* Sr4Au3Sb (I4/mmm): PBEsol density of states within about 0.2 eV of the Fermi level 0.545 states/eV per atom, shear modulus (Hill average) 21.74 GPa, Young's modulus (Hill average) 56.00 GPa, elastic constant C11 70.51 GPa, elastic constant C12 31.95 GPa, elastic constant C13 29.61 GPa
* tetragonal intermetallic TiV<sub>5</sub>W<sub>2</sub> (No. 139): PBEsol density of states within about 0.2 eV of the Fermi level 1.475 states/eV per atom, shear modulus (Hill average) 56.86 GPa, Young's modulus (Hill average) 156.8 GPa, elastic constant C11 318.5 GPa, elastic constant C12 162.1 GPa, elastic constant C13 163.0 GPa
* SrSnN (P4/nmm): TM density of states within about 0.2 eV of the Fermi level 0.199 states/eV per atom
* tetragonal intermetallic HfIr (No. 123): HSE06 density of states within about 0.2 eV of the Fermi level 0.483 states/eV per atom, mean Fermi velocity 7.214 10⁵ m/s
* orthorhombic intermetallic RuCu<sub>3</sub> (No. 47), lattice fixed to that of RuIr<sub>3</sub>: PBEsol density of states within about 0.2 eV of the Fermi level 0.991 states/eV per atom, mean Fermi velocity 3.003 10⁵ m/s, Drude plasma energy (mean over directions) 4.850 eV, resistivity times mean free path, ρλ (mean over directions) 8.633 10⁻¹⁶ Ω m²
* orthorhombic HfMoGe (hafnium molybdenum germanide) (No. 62), (001) surface, 12.4-Å-thick slab: LDA density of states within about 0.2 eV of the Fermi level 0.538 states/eV per atom
* cubic intermetallic V<sub>2</sub>CrMn(110) slab (No. 225), 6.1-Å-thick slab: LDA density of states within about 0.2 eV of the Fermi level 1.335 states/eV per atom
* cubic intermetallic TiNb (No. 221): LDA density of states within about 0.2 eV of the Fermi level 1.832 states/eV per atom, mean Fermi velocity 4.062 10⁵ m/s
* trigonal BaInGe (barium indium germanide) (No. 156), (11-20) surface, 6.8-Å-thick slab: HSE06 density of states within about 0.2 eV of the Fermi level 0.318 states/eV per atom
* Sc2O (P63mc): optB86b-vdW density of states within about 0.2 eV of the Fermi level 0.905 states/eV per atom
* tetragonal intermetallic Tm<sub>2</sub>Au<sub>2</sub>In(100) slab (No. 127), 3.9-Å-thick slab: LDA density of states within about 0.2 eV of the Fermi level 7.241 states/eV per atom, spin polarisation near the Fermi level -90.56 %, largest spin moment on one atom 1.191 μB
* cubic ScZr<sub>3</sub>O (scandium zirconium oxide) (No. 221): r2SCAN+rVV10 density of states within about 0.2 eV of the Fermi level 0.996 states/eV per atom
* tetragonal intermetallic HfVAl (No. 129), lattice fixed to that of HfVGa: r2SCAN-L density of states within about 0.2 eV of the Fermi level 0.864 states/eV per atom
* Pt2ZnGe2, (11-20) film, about 9 Å thick (on the ordered crystal's own axes), with Ni for the outermost Pt: PBEsol density of states within about 0.2 eV of the Fermi level 0.390 states/eV per atom
* Ta4Cr3 (I4/mmm): WC density of states within about 0.2 eV of the Fermi level 1.128 states/eV per atom
* monoclinic Ir<sub>3</sub>Se<sub>2</sub>Te<sub>4</sub> (No. 12), under uniaxial strain of -0.75% in the [100] direction: r²SCAN density of states within about 0.2 eV of the Fermi level 0.175 states/eV per atom, energy relative to the unstrained cell 0.725 meV/atom, uniaxial stress, positive in tension -1.353 GPa